Calculated properties

[r²SCAN+rVV10] monoclinic ZrTiNi₄Te₆ [Pm]: unit cell volume = 279.4 Å³, number of formula units Z = 1
[MACE-MPA-0+D3(BJ) (machine-learned potential)] rhombohedral MgHgZn₂Te₄ [R3m]: unit cell volume (hexagonal axes, 24 atoms) = 752.5 Å³, volume per atom = 31.35 Å³
[DFT (LDA)] tetragonal TaMoN [P4/nmm]: unit cell volume = 71.89 Å³, number of atoms in the cell = 6, volume per atom = 11.98 Å³
[DFT (r2SCAN)] monoclinic Pt₃AgZn₆ [P2₁/m]: unit cell volume = 288.6 Å³, number of atoms in the cell = 20
[r²SCAN+rVV10] cubic TlPb₃Se₃I [Pm-3m]: unit cell volume = 248.9 Å³, number of atoms in the cell = 8
[vdW-DF-cx] C15 CsBi₂: unit cell volume = 890.4 Å³, number of formula units Z = 8
[r²SCAN+D4] monoclinic Cs₂Au₂Zn₂TeSe₃ [Cm]: unit cell volume (20 atoms) = 602.5 Å³
[MACE-MPA-0 (machine-learned potential)] Ti2Al2C3 [C2/m]: unit cell volume = 161.1 Å³, number of atoms in the cell = 14
[PET-OMat-S (machine-learned potential)] trigonal CdSnPbCl₆ [P312]: unit cell volume = 266.7 Å³, number of formula units Z = 1
[optB88-vdW] GaAl2As3 [Imm2]: unit cell volume (12 atoms) = 284.5 Å³, volume per atom = 23.70 Å³
[r²SCAN+D3(BJ)] monoclinic TiSn₃S₇Se [Pm]: unit cell volume (Z = 1) = 271.1 Å³, volume per atom = 22.59 Å³
[hybrid DFT (HSE06)] tetragonal ZrTa₂O₆ [P4₂/mnm]: unit cell volume (Z = 2) = 217.4 Å³, volume per atom = 12.08 Å³